First-principles data

| Compound | Symmetry | Case | Theory | Remark | Result | measured |
|---|---|---|---|---|---|---|
| diamond cubic elemental silicon | No. 227 | Cu interstitial (Cuᵢ) | r2SCAN with HSE06 band edges | - | trap level E_t − E_v (+/0) 1.05 eV; trap depth E_c − E_t (+/0) 0.10 eV | Si (Fd-3m): defect level below the conduction band 0.15 eV (for Cu, donor, interstitial Cu) |
| orthorhombic tin(II) oxide carbodiimide | No. 56 | Sb dopant on a Sn site (Sb_{Sn}) | HSE06 | further charges may be stable | trap level E_t − E_v (+/3-) 1.47 eV; trap depth E_c − E_t (+/3-) 0.52 eV | - |
| K2NiF4-type dicalcium germanate | No. 139 | Li dopant on a Ca site (Li_{Ca}) | DD-RSH-CAM | further charges may be stable | trap level E_t − E_v (+/-) 1.77 eV; trap depth E_c − E_t (+/-) 4.88 eV | - |
| tetragonal barium molybdate(VI) | - | La dopant on a Ba site (La_{Ba}) | HSE06 | further charges may be stable | trap level E_t − E_v (+/0) 4.94 eV; trap depth E_c − E_t (+/0) 0.64 eV | - |